First-principles data

r²SCAN gives AuFePd [Cmcm] a unscreened plasma energy of free electrons of 6.19 eV, a least unscreened plasma energy over polarisations of 5.76 eV, a plasmonic quality −ε1/ε2 at 633 nm of 0.25, a sunlight absorbed by an opaque piece of 34 %, a daylight through a 10 nm film of 24 % and a width of hyperbolic range of 0.00 eV. r²SCAN gives Ag$_{2}$Au$_{8}$Zn$_{3}$ [Cmmm] a resistivity times mean free path along worst axis of 17.9 ×10⁻¹⁶ Ω m². r2SCAN+rVV10 with HSE06 band edges predicts that rhombohedral yttrium oxyfluoride (0001)/titanium dioxide (110) [P4$_{2}$/mnm] has a valence offset (film less substrate) of -0.35 eV and a conduction offset (film less substrate) of 2.94 eV. r²SCAN gives Ba$_{5}$Ga$_{6}$H$_{2}$ [P$\bar{3}$c1] a mean Bader basin volume (Ba) of 31.5 Å³, a mean Bader basin volume (Ga) of 32.5 Å³ and a mean Bader basin volume (H) of 13.3 Å³. r²SCAN gives Ag$_{2}$GeSr$_{2}$ [C2/c] a volume of 25.8 Å³ per atom. r2SCAN+rVV10 gives BrHPbS [C2/m] a quadrupole coupling size (Br) of 82.1 MHz and a highest NQR line (Br) of 41.0 MHz. HSE06 + SOC gives electrons in the conduction band of LaLuO$_{3}$ [R$\bar{3}$] a highest power factor over relaxation time (300 K) of 6.8 ×10¹⁰ W/(m K² s), a highest power factor over relaxation time (600 K) of 15 ×10¹⁰ W/(m K² s) and a highest power factor over relaxation time (900 K) of 22 ×10¹⁰ W/(m K² s). r²SCAN predicts that Au$_{3}$CaSc$_{2}$ [P4/mmm] has a wavelength (dip in reflectance) of 520 nm and a reflectance (dip in reflectance) of 32 %. r2SCAN+rVV10 gives C$_{13}$H$_{10}$ClNO [P$\bar{1}$] an elastic constant (C24) of 0.4 GPa, an elastic constant (C25) of -0.4 GPa, an elastic constant (C26) of 0.3 GPa, an elastic constant (C34) of -10.6 GPa, an elastic constant (C35) of -2.2 GPa and an elastic constant (C36) of -0.2 GPa. r²SCAN gives B$_{24}$NbO$_{48}$Sc$_{7}$ [P1] (remark: the magnetic order is undecided) a largest atomic moment of 0.99 μB, a magnetisation of 0.03 T and a lead of parallel spins over the best other order of 0.0 meV per magnetic atom. r2SCAN+U gives Ag$_{2}$Br$_{9}$Cs$_{3}$Np [P$\bar{3}$m1] a mean Bader basin volume (Cs) of 41.6 Å³, a mean Bader basin volume (Ag) of 20.0 Å³, a mean Bader basin volume (Np) of 19.6 Å³ and a mean Bader basin volume (Br) of 39.4 Å³. HSE03 gives AuCu$_{5}$Ga$_{2}$ [I4/mmm] a theoretical band gap of 0.00 eV. r2SCAN+U predicts that the (101) face of La$_{2}$MoO$_{5}$ [I4/m] (outermost layer O, subsurface La) has a surface energy of 0.79 J/m². r²SCAN gives Al$_{3}$CoSn$_{2}$Zr$_{3}$ [P$\bar{6}$2m] an interband ε2 (3 eV) of 18 and an interband ε2 (5 eV) of 13. AM05 gives CsLu$_{7}$S$_{11}$ [Cmce] a theoretical least direct gap of 1.83 eV. r2SCAN + SOC gives holes in Sr2NF [Fd-3m] (remark: The holes are so heavy that they may hop rather than move in bands, which the calculation assumes) a Seebeck coefficient at 300 K (doping 1e+18 per cm³) of 807 μV/K, a Seebeck coefficient at 300 K (doping 1e+19 per cm³) of 609 μV/K, a Seebeck coefficient at 300 K (doping 1e+20 per cm³) of 411 μV/K and a Seebeck coefficient at 300 K (doping 1e+21 per cm³) of 215 μV/K.